Simulation summary

| Crystal | Space group | Theory | Result |
|---|---|---|---|
| LiCaRhH₆ | F-43m | r2SCAN shifted to the HSE06 gap | lowest photon energy with direct absorption coefficient α_dir ≥ 10 μm⁻¹ 5.43 eV; direct-transition absorption coefficient α(589 nm) 0.00 per μm; maximum theoretical PV efficiency for a 0.5-micrometer-thick absorber (direct absorption only) 0.0 % |
| Cs2KAlH6 | Fm-3m | r2SCAN shifted to the HSE06 gap | lowest photon energy with direct absorption coefficient α_dir ≥ 10 μm⁻¹ 5.16 eV; direct-transition absorption coefficient α(589 nm) 0.00 per μm; maximum theoretical PV efficiency for a 0.5-micrometer-thick absorber (direct absorption only) 0.0 % |
| La₂CdRhO₆ | P2₁/c | r2SCAN shifted to the HSE06 gap | lowest photon energy with direct absorption coefficient α_dir ≥ 10 μm⁻¹ 1.63 eV; maximum theoretical PV efficiency for a 0.5-micrometer-thick absorber (direct absorption only) 19.9 % |
| cubic CsClO4 | F-43m | r2SCAN shifted to the HSE06 gap | lowest photon energy with direct absorption coefficient α_dir ≥ 10 μm⁻¹ 8.83 eV; direct-transition absorption coefficient α(589 nm) 0.00 per μm; maximum theoretical PV efficiency for a 0.5-micrometer-thick absorber (direct absorption only) 0.0 % |